Li(Zn) in ZnSr2P2 (Cmc21, No. 36) (optimal growth conditions for forming the defect) was studied in r²SCAN+rVV10 with HSE06 band edges, where its E_f(q = 0, EF = E_VBM) equals 0.73 eV and its E_f(q = -1, EF = E_VBM) equals 0.75 eV.

Within r²SCAN+rVV10 with HSE06 band edges, V(S) in PmPr2Cs3S6 (C2/m, No. 12) (4i site at (0.23, 0, 0.69), under the growth conditions most favorable for the defect) (remark: further charges may be stable) is found to have an E_f(q = +2, EF = E_VBM) of -3.54 eV and an E_f(q = +1, EF = E_VBM) of -1.57 eV.

Within r²SCAN with HSE06 band edges, H(i) in K4B10O19H4 (C2/c, No. 15) (optimal growth conditions for forming the defect) is found to have an E_f(q = +1, EF = E_VBM) of -2.27 eV and an E_f(q = -1, EF = E_VBM) of 5.80 eV.

Within r²SCAN with HSE06 band edges, H(i) in Mo2YSbO9 (C2/c, No. 15) (optimal growth conditions for forming the defect) is found to have an E_f(q = +1, EF = E_VBM) of -1.33 eV, an E_f(q = 0, EF = E_VBM) of 1.48 eV and an E_f(q = -1, EF = E_VBM) of 4.68 eV.

Within r²SCAN with HSE06 band edges, F(O) in CaBa2C6O6N6 (R-3, No. 148) (host decomposition products as atomic reservoirs) (remark: further charges may be stable) is found to have an E_f(q = +1, EF = E_VBM) of -0.59 eV, an E_f(q = 0, EF = E_VBM) of 3.11 eV and an E_f(q = -1, EF = E_VBM) of 6.68 eV.

S on Al's site in Mg2Al2S5 (P-3m1) (in the growth that favours it most) was studied in r²SCAN+rVV10 with HSE06 band edges, where its E_f(q = 0, EF = E_VBM) equals 1.40 eV, its E_f(q = -1, EF = E_VBM) equals 2.47 eV, its E_f(q = -2, EF = E_VBM) equals 4.44 eV and its E_f(q = -3, EF = E_VBM) equals 6.47 eV.

Within r²SCAN with HSE06 band edges, Tb(Ca) in β-Al2Ca3N4 (Wyckoff site 4e at 0, 0.1, 0.25, growth conditions giving the lowest defect formation energy) (remark: further charges may be stable) is found to have an E_f(q = +1, EF = E_VBM) of -1.40 eV.

Within r²SCAN with HSE06 band edges, V(Ga) in BaGaBO3F2 (P63/m, No. 176) (optimal growth conditions for forming the defect) is found to have an E_f(q = +3, EF = E_VBM) of 4.18 eV, an E_f(q = +2, EF = E_VBM) of 4.19 eV, an E_f(q = +1, EF = E_VBM) of 5.15 eV, an E_f(q = 0, EF = E_VBM) of 6.12 eV, an E_f(q = -1, EF = E_VBM) of 8.22 eV and an E_f(q = -2, EF = E_VBM) of 10.74 eV.

Within r²SCAN with HSE06 band edges, Ca vacancy in Ca2Ge (Fm-3m) (in the growth that favours it most) (remark: further charges may be stable) is found to have an E_f(q = +2, EF = E_VBM) of 1.90 eV, an E_f(q = +1, EF = E_VBM) of 2.76 eV, an E_f(q = 0, EF = E_VBM) of 2.80 eV, an E_f(q = -1, EF = E_VBM) of 3.15 eV and an E_f(q = -2, EF = E_VBM) of 3.62 eV.

Within r²SCAN+rVV10 with HSE06 band edges, Pt(i) in platinum disulfide (R-3m, No. 166) (optimal growth conditions for forming the defect) is found to have an E_f(q = -1, EF = E_VBM) of 2.98 eV and an E_f(q = -2, EF = E_VBM) of 4.67 eV.

Within r²SCAN with HSE06 band edges, Cl(O) in paralstonite Ba0.5Ca0.5CO3 (6g position, fractional coordinates 0.18, 0.65, 0.18, growth environment where the defect forms most readily) is found to have an E_f(q = +1, EF = E_VBM) of 0.06 eV, an E_f(q = 0, EF = E_VBM) of 3.34 eV and an E_f(q = -1, EF = E_VBM) of 6.25 eV.

S on F's site in Ba3HfF10 (Cmcm) (site 8g at 0.16 0.6 0.25, in the growth that favours it most) was studied in r²SCAN with HSE06 band edges (remark: further charges may be stable), where its E_f(q = +3, EF = E_VBM) equals -6.66 eV, its E_f(q = +2, EF = E_VBM) equals -4.12 eV, its E_f(q = +1, EF = E_VBM) equals -1.35 eV, its E_f(q = 0, EF = E_VBM) equals 2.21 eV and its E_f(q = -1, EF = E_VBM) equals 6.64 eV.

Within r²SCAN with HSE06 band edges, V(P) in chalcopyrite In0.5Ga0.5P (optimal growth conditions for forming the defect) is found to have an E_f(q = -3, EF = E_VBM) of 7.61 eV.

Within r²SCAN with HSE06 band edges, V(Si) in orthorhombic dicalcium silicide (Pnma, No. 62) (optimal growth conditions for forming the defect) (remark: further charges may be stable) is found to have an E_f(q = +3, EF = E_VBM) of 0.21 eV, an E_f(q = +2, EF = E_VBM) of -0.11 eV, an E_f(q = +1, EF = E_VBM) of 0.30 eV and an E_f(q = 0, EF = E_VBM) of 1.01 eV.

V(Pr) in Pr2(HPO3)3·H2O (P21/c, No. 14) (position 4e, fractional coordinates 0.09, 0.21, 0.46, with the crystal's decomposition phases as atomic reservoirs) was studied in r²SCAN with HSE06 band edges, where its E_f(q = +1, EF = E_VBM) equals 3.99 eV, its E_f(q = -1, EF = E_VBM) equals 6.62 eV and its E_f(q = -3, EF = E_VBM) equals 15.23 eV.

O on N's site in Sr2CrN3 (P-1) (site 2i at 0.4 0.84 0.91, in the growth that favours it most) was studied in r²SCAN with HSE06 band edges (remark: further charges may be stable), where its E_f(q = -1, EF = E_VBM) equals 3.16 eV.

Within r²SCAN with HSE06 band edges, F(O) in TmRbO2 (R-3m, No. 166) (optimal growth conditions for forming the defect) (remark: further charges may be stable) is found to have an E_f(q = +1, EF = E_VBM) of -2.41 eV and an E_f(q = 0, EF = E_VBM) of 2.71 eV.

V(O) in calcium metagermanate perovskite (Pnma, No. 62) (defect on 8d at 0.21, 0.54, 0.71, under the growth conditions where it forms most easily) was studied in r²SCAN with HSE06 band edges, where its E_f(q = +2, EF = E_VBM) equals -3.87 eV, its E_f(q = +1, EF = E_VBM) equals -0.81 eV, its E_f(q = 0, EF = E_VBM) equals 2.26 eV, its E_f(q = -1, EF = E_VBM) equals 6.38 eV and its E_f(q = -2, EF = E_VBM) equals 10.64 eV.

Within r²SCAN+rVV10 with HSE06 band edges, V(In) in In2AgAsS2 (I-4m2, No. 119) (optimal growth conditions for forming the defect) (remark: further charges may be stable) is found to have an E_f(q = +1, EF = E_VBM) of 2.11 eV, an E_f(q = -1, EF = E_VBM) of 3.28 eV and an E_f(q = -3, EF = E_VBM) of 4.94 eV.

Within r²SCAN with HSE06 band edges, Zr(Y) in AlYF6 (Fm-3m, No. 225) (optimal growth conditions for forming the defect) is found to have an E_f(q = +1, EF = E_VBM) of -6.46 eV, an E_f(q = 0, EF = E_VBM) of 0.78 eV and an E_f(q = -1, EF = E_VBM) of 10.03 eV.

As(i) in Mg5Rb2As4 (Cmcm, No. 63) (optimal growth conditions for forming the defect) was studied in r²SCAN+rVV10 with HSE06 band edges, where its E_f(q = +1, EF = E_VBM) equals 1.49 eV, its E_f(q = 0, EF = E_VBM) equals 1.92 eV and its E_f(q = -1, EF = E_VBM) equals 3.16 eV.

Within r²SCAN with HSE06 band edges, Zn(i) in ordered Cd0.5Zn0.5O (Pna21, No. 33) (optimal growth conditions for forming the defect) (remark: further charges may be stable) is found to have an E_f(q = +2, EF = E_VBM) of -1.59 eV and an E_f(q = 0, EF = E_VBM) of 1.52 eV.

Within r²SCAN with HSE06 band edges, Nd(Sr) in Ga2Sr3P4 (C2/c, No. 15) (Wyckoff site 4e at 0, 0.1, 0.25, growth conditions giving the lowest defect formation energy) (remark: further charges may be stable) is found to have an E_f(q = +1, EF = E_VBM) of -0.18 eV, an E_f(q = 0, EF = E_VBM) of 1.31 eV and an E_f(q = -1, EF = E_VBM) of 3.31 eV.

Ag vacancy in YAgSe2 (P212121) (in the growth that favours it most) was studied in r²SCAN with HSE06 band edges, where its E_f(q = 0, EF = E_VBM) equals 0.70 eV and its E_f(q = -1, EF = E_VBM) equals 0.73 eV.